Al2C2TaTi3 (space group P3m1) / r2SCAN meta-GGA / mean Bader basin volume V_Bader of Ti 10.0 Å^3 / mean Bader basin volume V_Bader of Ta 15.1 Å^3 / mean Bader basin volume V_Bader of Al 20.8 Å^3 / mean Bader basin volume V_Bader of C 12.3 Å^3
CaLaPdGa (space group F-43m) / r2SCAN meta-GGA / mean Bader basin volume V_Bader of Ca 14.3 Å^3 / mean Bader basin volume V_Bader of La 23.6 Å^3 / mean Bader basin volume V_Bader of Pd 30.6 Å^3 / mean Bader basin volume V_Bader of Ga 29.4 Å^3
CH8N10 (space group P-1) / r2SCAN+rVV10 / mean Bader basin volume V_Bader of C 4.3 Å^3 / mean Bader basin volume V_Bader of H 3.1 Å^3 / mean Bader basin volume V_Bader of N 13.8 Å^3
CsTl2ZnCl5 (space group I4/mcm) / r2SCAN+rVV10 / mean Bader basin volume V_Bader of Cs 35.2 Å^3 / mean Bader basin volume V_Bader of Tl 29.8 Å^3 / mean Bader basin volume V_Bader of Zn 12.3 Å^3 / mean Bader basin volume V_Bader of Cl 30.6 Å^3
Y4Ir2Au (space group R-3m) / r2SCAN meta-GGA / mean Bader basin volume V_Bader of Y 16.1 Å^3 / mean Bader basin volume V_Bader of Ir 35.9 Å^3 / mean Bader basin volume V_Bader of Au 26.6 Å^3
Cl4ScTl (space group P2/c) / r2SCAN+rVV10 / mean Bader basin volume V_Bader of Tl 31.2 Å^3 / mean Bader basin volume V_Bader of Sc 9.7 Å^3 / mean Bader basin volume V_Bader of Cl 32.4 Å^3
Ba2LaS4Y (space group P2/m) / r2SCAN+rVV10 / mean Bader basin volume V_Bader of Ba 27.3 Å^3 / mean Bader basin volume V_Bader of La 22.3 Å^3 / mean Bader basin volume V_Bader of Y 15.9 Å^3 / mean Bader basin volume V_Bader of S 30.8 Å^3
AgGaGeS4 (space group P1) / r2SCAN meta-GGA / mean Bader basin volume V_Bader of Ag 22.9 Å^3 / mean Bader basin volume V_Bader of Ga 12.2 Å^3 / mean Bader basin volume V_Bader of Ge 12.5 Å^3 / mean Bader basin volume V_Bader of S 28.1 Å^3
AsMnRu2 (space group Fm-3m) / r2SCAN meta-GGA / mean Bader basin volume V_Bader of Mn 9.6 Å^3 / mean Bader basin volume V_Bader of Ru 15.3 Å^3 / mean Bader basin volume V_Bader of As 13.9 Å^3
Mo6SnTe6 (space group C2/m) / r2SCAN+rVV10 / mean Bader basin volume V_Bader of Sn 25.9 Å^3 / mean Bader basin volume V_Bader of Mo 15.3 Å^3 / mean Bader basin volume V_Bader of Te 37.3 Å^3
Pd2Pt5Si3 (space group Cmc2_1) / r2SCAN meta-GGA / mean Bader basin volume V_Bader of Pd 15.4 Å^3 / mean Bader basin volume V_Bader of Pt 18.5 Å^3 / mean Bader basin volume V_Bader of Si 8.2 Å^3
BCl4La4 (space group C2/m) / r2SCAN+rVV10 / mean Bader basin volume V_Bader of La 24.4 Å^3 / mean Bader basin volume V_Bader of B 24.1 Å^3 / mean Bader basin volume V_Bader of Cl 29.6 Å^3
Na2O2STi (space group C2/c) / r2SCAN meta-GGA / mean Bader basin volume V_Bader of Na 9.8 Å^3 / mean Bader basin volume V_Bader of Ti 8.2 Å^3 / mean Bader basin volume V_Bader of O 18.1 Å^3 / mean Bader basin volume V_Bader of S 38.6 Å^3
C12H18Cl2N2O2 (space group P-1) / r2SCAN+rVV10 / mean Bader basin volume V_Bader of C 10.2 Å^3 / mean Bader basin volume V_Bader of H 4.7 Å^3 / mean Bader basin volume V_Bader of O 20.5 Å^3 / mean Bader basin volume V_Bader of N 10.9 Å^3 / mean Bader basin volume V_Bader of Cl 33.5 Å^3
CsBe2AcF8 (space group R-3) / r2SCAN meta-GGA / mean Bader basin volume V_Bader of Cs 35.8 Å^3 / mean Bader basin volume V_Bader of Be 1.3 Å^3 / mean Bader basin volume V_Bader of Ac 22.6 Å^3 / mean Bader basin volume V_Bader of F 16.7 Å^3
C14H19NO (space group P21) / r2SCAN+rVV10 / mean Bader basin volume V_Bader of C 8.9 Å^3 / mean Bader basin volume V_Bader of H 6.7 Å^3 / mean Bader basin volume V_Bader of O 18.3 Å^3 / mean Bader basin volume V_Bader of N 15.4 Å^3
Ba3Rh4Zn2 (space group C2/m) / r2SCAN meta-GGA / mean Bader basin volume V_Bader of Ba 27.4 Å^3 / mean Bader basin volume V_Bader of Rh 24.1 Å^3 / mean Bader basin volume V_Bader of Zn 18.3 Å^3
AlBaCeS4 (space group P2_1/m) / r2SCAN+rVV10 / mean Bader basin volume V_Bader of Ba 26.8 Å^3 / mean Bader basin volume V_Bader of Ce 20.3 Å^3 / mean Bader basin volume V_Bader of Al 4.7 Å^3 / mean Bader basin volume V_Bader of S 31.3 Å^3
B4TbW (space group Pbam) / r2SCAN meta-GGA / mean Bader basin volume V_Bader of Tb 14.1 Å^3 / mean Bader basin volume V_Bader of W 13.7 Å^3 / mean Bader basin volume V_Bader of B 9.0 Å^3
Hf2Ni6Al (space group P-3m1) / r2SCAN meta-GGA / mean Bader basin volume V_Bader of Hf 13.2 Å^3 / mean Bader basin volume V_Bader of Ni 14.2 Å^3 / mean Bader basin volume V_Bader of Al 5.8 Å^3
CaCl2·4H2O (space group P2_1/c) / r2SCAN+rVV10 / mean Bader basin volume V_Bader of Ca 12.3 Å^3 / mean Bader basin volume V_Bader of O 20.1 Å^3 / mean Bader basin volume V_Bader of H 2.2 Å^3 / mean Bader basin volume V_Bader of Cl 35.0 Å^3
MnGeO (space group P1) / r2SCAN meta-GGA / mean Bader basin volume V_Bader of Mn 10.9 Å^3 / mean Bader basin volume V_Bader of Ge 20.9 Å^3 / mean Bader basin volume V_Bader of O 12.6 Å^3
Ag2O12Te3Ti (space group C2/m) / r2SCAN meta-GGA / mean Bader basin volume V_Bader of Ag 22.9 Å^3 / mean Bader basin volume V_Bader of Ti 6.7 Å^3 / mean Bader basin volume V_Bader of Te 8.4 Å^3 / mean Bader basin volume V_Bader of O 13.9 Å^3
Au3Ga4RhY2 (space group P-4m2) / r2SCAN meta-GGA / mean Bader basin volume V_Bader of Y 16.1 Å^3 / mean Bader basin volume V_Bader of Rh 20.2 Å^3 / mean Bader basin volume V_Bader of Au 25.1 Å^3 / mean Bader basin volume V_Bader of Ga 15.3 Å^3